Calculations on trigonal Na4SeS3 (P3m1) with PBEsol yield a unit cell volume of 179.4 Å³ and a number of formula units Z of 1. With BEEF-vdW, we obtain for hexagonal Hf-Zr-In compound HfZrIn (P63/mmc) a unit cell volume (Z = 2) of 133.8 Å³ and a volume per atom of 22.30 Å³. With optPBE-vdW, we obtain for SnGeSe2 (Cm) a unit cell volume of 516.8 Å³ and a number of atoms in the cell of 16. With PBE, we obtain for hexagonal W-Cu compound WCu5 (P6322) a volume of the conventional unit cell (12 atoms) of 153.5 Å³. With r2SCAN, we obtain for B2 RuAl (Pm-3m) a conventional cell volume (2 atoms) of 26.52 Å³. With r2SCAN+rVV10, we obtain for SiH2Cl2 (Pbcn) a volume of the unit cell of 379.6 Å³ and a number of formula units Z of 4. With r2SCAN, we obtain for Cu2HgSiSe4 (I-42m) a volume of the unit cell (16 atoms) of 360.2 Å³. With r2SCAN, we obtain for tetragonal BaPbO2 (barium lead oxide) (P4/mmm) a cell volume V of 77.81 Å³ and a number of formula units Z of 1. With r2SCAN+U, we obtain for hexagonal RbFeSiO4 (P63) a unit cell volume (Z = 2) of 225.3 Å³. Calculations on tetragonal Pt-Pd-Ni compound PtPdNi2 (P4mm) with PBE yield a conventional cell volume (Z = 1) of 53.17 Å³. With LDA, we obtain for rhombohedral HgCN2 (R-3m) a cell volume V (hexagonal axes, 12 atoms) of 161.4 Å³. With r2SCAN, we obtain for orthorhombic Pd-Au-Zn compound Pd2Au5Zn (Pbam) a volume of the conventional unit cell (Z = 2) of 262.1 Å³.